{"formula": "monoclinic Co2Au2O5", "sg": "C2/m", "xc": "r2SCAN+U", "unit cell volume [Å³]": 967.7, "number of formula units Z": 8}
{"formula": "monoclinic ZnFe2(SeO3)4", "sg": "Pc", "xc": "r2SCAN+U", "unit cell volume (Z = 2) [Å³]": 533.9, "volume per atom [Å³]": 14.05}
{"formula": "rhombohedral Ga4P3Bi", "sg": "R3m", "xc": "r2SCAN", "unit cell volume (hexagonal axes) [Å³]": 548.5, "number of formula units Z": 3}
{"formula": "WC2", "sg": "R-3m", "xc": "HSE03", "unit cell volume (hexagonal axes) [Å³]": 75.79, "number of atoms in the cell": 9, "volume per atom [Å³]": 8.421}
{"formula": "cubic Nb6AlSn", "sg": "Pm-3", "xc": "r2SCAN", "unit cell volume [Å³]": 144.2, "number of formula units Z": 1}
{"formula": "marcasite-type RuAs2", "sg": "Pnnm", "xc": "r2SCAN", "unit cell volume (6 atoms) [Å³]": 101.4}
{"formula": "CH2As4", "sg": "P1", "xc": "rev-vdW-DF2", "unit cell volume (Z = 1) [Å³]": 133.6}
{"formula": "triclinic LaBi22MoAs8Se24", "sg": "P1", "xc": "r2SCAN+rVV10", "unit cell volume (56 atoms) [Å³]": 1657}